Mg2VN3 (space group Cmc21), point defect Mg_i by r2SCAN with HSE06 band edges (remark: further charges may be stable) -> zero phonon line (hole capture at charge +1) 2.10 eV, relaxation energy (hole capture at charge +1) 0.38 eV, mean phonon energy (hole capture at charge +1) 90 meV, lower bound on the Huang Rhys factor (hole capture at charge +1) 4.2, classical barrier to nonradiative capture (hole capture at charge +1) 1.92 eV, emission peak if radiative (hole capture at charge +1) 1.72 eV
2H-WS2, point defect H_S by r2SCAN+rVV10 with HSE06 band edges -> zero phonon line (hole capture at charge -1) 1.01 eV, relaxation energy (hole capture at charge -1) 0.16 eV, mean phonon energy (hole capture at charge -1) 58 meV, lower bound on the Huang Rhys factor (hole capture at charge -1) 2.7, classical barrier to nonradiative capture (hole capture at charge -1) 1.17 eV, emission peak if radiative (hole capture at charge -1) 0.86 eV
Sr4Se3S (space group P4/mmm), point defect Cr_Sr, Wyckoff site 2h, x = 0.5, y = 0.5, z = 0.25 by r2SCAN+rVV10 with HSE06 band edges -> zero phonon line (electron capture at charge +1) 1.76 eV, relaxation energy (electron capture at charge +1) 0.75 eV, mean phonon energy (electron capture at charge +1) 17 meV, lower bound on the Huang Rhys factor (electron capture at charge +1) 43.0, classical barrier to nonradiative capture (electron capture at charge +1) 0.34 eV, emission peak if radiative (electron capture at charge +1) 1.02 eV
Ca2Zr3O8 (space group C2/m), point defect Ce_Ca by r2SCAN with HSE06 band edges (remark: further charges may be stable) -> zero phonon line (hole capture at charge +1) 2.81 eV, relaxation energy (hole capture at charge +1) 0.98 eV, mean phonon energy (hole capture at charge +1) 64 meV, lower bound on the Huang Rhys factor (hole capture at charge +1) 15.3, classical barrier to nonradiative capture (hole capture at charge +1) 0.86 eV, emission peak if radiative (hole capture at charge +1) 1.83 eV